Calculations on Sb2O5 [C2/c, No. 15] with r2SCAN with spin–orbit coupling (remark: The undoped crystal's own electrons and holes change the coefficient by 10 μV/K or more up to 10¹⁸ per cm³ at 900 K, and the second set's often at heavier doping and lower temperature too. Those values hang on the gap, and on giving electrons and holes the same relaxation time. r2SCAN usually makes a gap too narrow. HSE06 gives these bands a gap of 2.34 eV) yield a undoped conductivity over relaxation time (best conducting, 900 K) of 0.0043 ×10¹⁸ per Ω m s, a undoped conductivity over relaxation time (second, 900 K) of 0.0041 ×10¹⁸ per Ω m s and a undoped conductivity over relaxation time (third, 900 K) of 0.0037 ×10¹⁸ per Ω m s.
Calculations on Pb2Ti3O8 [C2/m] with r2SCAN with spin–orbit coupling yield a undoped conductivity over relaxation time (900 K) of 7e-05 ×10¹⁸ per Ω m s.
With HSE06 with spin–orbit coupling, we obtain for SnMgBaSb2 [Cmc2_1, No. 36] a undoped conductivity over relaxation time (c, 300 K) of 41 ×10¹⁸ per Ω m s, a undoped conductivity over relaxation time (c, 600 K) of 42 ×10¹⁸ per Ω m s and a undoped conductivity over relaxation time (c, 900 K) of 43 ×10¹⁸ per Ω m s.
Calculations on Ga4HgP4Se [R3m, No. 160] with r2SCAN with spin–orbit coupling (remark: The undoped crystal's own electrons and holes change the coefficient by 10 μV/K or more up to 10¹⁸ per cm³ at 900 K, and the second set's often at heavier doping and lower temperature too. Those values hang on the gap, and on giving electrons and holes the same relaxation time. r2SCAN usually makes a gap too narrow. HSE06 gives these bands a gap of 1.53 eV) yield a undoped conductivity over relaxation time (600 K) of 7.8e-05 ×10¹⁸ per Ω m s and a undoped conductivity over relaxation time (900 K) of 0.0057 ×10¹⁸ per Ω m s.
With r2SCAN with spin–orbit coupling, we obtain for AlHg2AgTe4 [I-42m, No. 121] (remark: The undoped crystal's own electrons and holes change the coefficient by 10 μV/K or more up to 10¹⁸ per cm³ at 600 K and up to 10¹⁹ at 900 K, and the second set's often at heavier doping and lower temperature too. Those values, of which some even have their sign reversed, hang on the gap, and on giving electrons and holes the same relaxation time. r2SCAN usually makes a gap too narrow. HSE06 gives these bands a gap of 0.74 eV) a undoped conductivity over relaxation time (a, 300 K) of 0.0014 ×10¹⁸ per Ω m s, a undoped conductivity over relaxation time (a, 600 K) of 0.11 ×10¹⁸ per Ω m s, a undoped conductivity over relaxation time (a, 900 K) of 0.54 ×10¹⁸ per Ω m s, a undoped conductivity over relaxation time (c, 300 K) of 0.0013 ×10¹⁸ per Ω m s, a undoped conductivity over relaxation time (c, 600 K) of 0.099 ×10¹⁸ per Ω m s and a undoped conductivity over relaxation time (c, 900 K) of 0.50 ×10¹⁸ per Ω m s.
Calculations on Cs2In3 [I4/mmm] with r2SCAN with spin–orbit coupling (remark: The undoped crystal's own electrons and holes change the coefficient by 10 μV/K or more up to 10²⁰ per cm³ at 300 K, up to 10²⁰ at 600 K and up to 10²⁰ at 900 K, and the second set's often at heavier doping and lower temperature too. Those values, of which some even have their sign reversed, hang on the overlap, and on giving electrons and holes the same relaxation time. r2SCAN can close a real gap. HSE06 gives these bands a gap of 0.16 eV) yield a undoped conductivity over relaxation time (300 K) of 3.6 ×10¹⁸ per Ω m s, a undoped conductivity over relaxation time (600 K) of 6.9 ×10¹⁸ per Ω m s and a undoped conductivity over relaxation time (900 K) of 10 ×10¹⁸ per Ω m s.
With r2SCAN with spin–orbit coupling, we obtain for HfTi2N4 [Cmcm] (remark: The undoped crystal's own electrons and holes change the coefficient by 10 μV/K or more up to 10²¹ per cm³ at 300 K, up to 10²¹ at 600 K and up to 10²¹ at 900 K, and the second set's often at heavier doping and lower temperature too. Those values hang on the overlap, and on giving electrons and holes the same relaxation time. r2SCAN can close a real gap. HSE06 gives these bands no gap) a undoped conductivity over relaxation time (c, 300 K) of 41 ×10¹⁸ per Ω m s, a undoped conductivity over relaxation time (c, 600 K) of 41 ×10¹⁸ per Ω m s and a undoped conductivity over relaxation time (c, 900 K) of 41 ×10¹⁸ per Ω m s.
With r2SCAN with spin–orbit coupling, we obtain for Ga3Ru [P4_2/mnm, No. 136] (remark: The undoped crystal's own electrons and holes change the coefficient by 10 μV/K or more up to 10¹⁸ per cm³ at 600 K and up to 10¹⁹ at 900 K, and the second set's often at heavier doping and lower temperature too. Those values hang on the gap, and on giving electrons and holes the same relaxation time. HSE06 gives these bands a gap of 0.80 eV) a undoped conductivity over relaxation time (a, 300 K) of 3.5e-05 ×10¹⁸ per Ω m s, a undoped conductivity over relaxation time (a, 600 K) of 0.029 ×10¹⁸ per Ω m s, a undoped conductivity over relaxation time (a, 900 K) of 0.36 ×10¹⁸ per Ω m s, a undoped conductivity over relaxation time (c, 300 K) of 5.6e-05 ×10¹⁸ per Ω m s, a undoped conductivity over relaxation time (c, 600 K) of 0.047 ×10¹⁸ per Ω m s and a undoped conductivity over relaxation time (c, 900 K) of 0.56 ×10¹⁸ per Ω m s.